Task: estimate the r2SCAN and HSE06 result for SrRuO3 in P21/m.
Answer: electronic permittivity 5.01, ionic permittivity 7.80, refractive index 2.24, birefringence 0.437, reflectance below the gap 0.146 and electronic polarisability 8.93 Å³ per formula unit

Q: What does r2SCAN and r2SCAN+rVV10 give for Hf1 Se3 in P2₁/m?
A: The electronic permittivity is 9.28, the ionic permittivity is 3.31, the refractive index is 3.05, the birefringence is 0.987, the reflectance below the gap is 0.256 and the electronic polarisability is 16.5 Å³ per formula unit.

Task: estimate the DFT-HSE06 result for N8 Si5 Sr2 in Pmn2₁.
Answer: electronic permittivity 4.14, refractive index 2.03, birefringence 0.016, reflectance below the gap 0.116 and electronic polarisability 22.2 Å³ per formula unit

Task: estimate the r2SCAN and HSE06 result for Eu1 F7 Sn1 in P2₁.
Answer: electronic permittivity 2.13, ionic permittivity 4.52, refractive index 1.46, birefringence 0.012, reflectance below the gap 0.035 and electronic polarisability 9.15 Å³ per formula unit

Q: What does DFT-HSE06 give for Au1 Ba1 S1 Te2 Y1 in Cmcm?
A: The electronic permittivity is 7.88, the refractive index is 2.81, the birefringence is 0.083, the reflectance below the gap is 0.225 and the electronic polarisability is 28.5 Å³ per formula unit.

Task: estimate the r2SCAN and r2SCAN+rVV10 result for Mo2 Se2 Te4 W1 in P3m1.
Answer: electronic permittivity 13.7, ionic permittivity 0.80, refractive index 3.70, birefringence 1.592, reflectance below the gap 0.330 and electronic polarisability 42.8 Å³ per formula unit

Q: What does DFT-HSE06 give for Cu2HgO4 in I41/amd?
A: The electronic permittivity is 6.35, the refractive index is 2.52, the birefringence is 0.777, the reflectance below the gap is 0.187 and the electronic polarisability is 13.3 Å³ per formula unit.

Task: estimate the DFT-r2SCAN result for O4 Pb1 Zr1 in I4₁md.
Answer: electronic permittivity 5.47, ionic permittivity 21.4, refractive index 2.34, birefringence 0.134, reflectance below the gap 0.161 and electronic polarisability 11.5 Å³ per formula unit